First-principles data

Ce3CuGeS7 in P63 by r2SCAN meta-GGA => depth of the opposite-spin VBM below the overall VBM 1.02 eV, energy of the other spin channel's band edge above the conduction band minimum 0.30 eV
V4YGd3O16 in #21 by r2SCAN meta-GGA => depth of the opposite-spin VBM below the overall VBM 0.00 eV, energy of the other spin channel's band edge above the conduction band minimum 0.03 eV
NiLi2P4O12 in #9 by r²SCAN+U => depth of the opposite-spin VBM below the overall VBM 0.16 eV, energy of the other spin channel's band edge above the conduction band minimum 1.12 eV
Sr2CmOsO6 in #14 by r2SCAN meta-GGA => depth of the opposite-spin VBM below the overall VBM 0.44 eV, energy of the other spin channel's band edge above the conduction band minimum 2.50 eV
Co3Se4O10Cl2 in C2/m by r²SCAN+U => depth of the opposite-spin VBM below the overall VBM 0.09 eV, energy of the other spin channel's band edge above the conduction band minimum 0.03 eV
USrBr6 in #15 by r²SCAN+rVV10 => depth of the opposite-spin VBM below the overall VBM 1.36 eV, energy of the other spin channel's band edge above the conduction band minimum 0.95 eV
CuCr2O7·2H2O in #14 by r²SCAN+U+rVV10 => depth of the opposite-spin VBM below the overall VBM 0.03 eV, energy of the other spin channel's band edge above the conduction band minimum 0.27 eV
Y3CeRb4Te8 in #166 by r²SCAN+rVV10 => depth of the opposite-spin VBM below the overall VBM 0.71 eV, energy of the other spin channel's band edge above the conduction band minimum 0.03 eV
V2OF5 in #1 by r²SCAN+U => depth of the opposite-spin VBM below the overall VBM 2.76 eV, energy of the other spin channel's band edge above the conduction band minimum 1.08 eV
K2GdCl5 in Pnma by r²SCAN+rVV10 => depth of the opposite-spin VBM below the overall VBM 0.02 eV, energy of the other spin channel's band edge above the conduction band minimum 1.16 eV
VTl2RbF6 in #14 by r²SCAN+U => depth of the opposite-spin VBM below the overall VBM 2.30 eV, energy of the other spin channel's band edge above the conduction band minimum 0.95 eV
Ru2RaXe5F22 in #69 by r2SCAN meta-GGA => depth of the opposite-spin VBM below the overall VBM 0.25 eV, energy of the other spin channel's band edge above the conduction band minimum 1.07 eV
C16H20Gd2O20S2 in #2 by r²SCAN+rVV10 => depth of the opposite-spin VBM below the overall VBM 0.01 eV, energy of the other spin channel's band edge above the conduction band minimum 0.02 eV
Ag2EuSrTe2F2 in #99 by r2SCAN meta-GGA => depth of the opposite-spin VBM below the overall VBM 1.31 eV, energy of the other spin channel's band edge above the conduction band minimum 0.14 eV
Cs13Nb2In6As10 in P-1 by r²SCAN+rVV10 => depth of the opposite-spin VBM below the overall VBM 0.98 eV, energy of the other spin channel's band edge above the conduction band minimum 0.19 eV
K2LiPuCl5 in Cmc21 by r²SCAN+U => depth of the opposite-spin VBM below the overall VBM 4.68 eV, energy of the other spin channel's band edge above the conduction band minimum 0.71 eV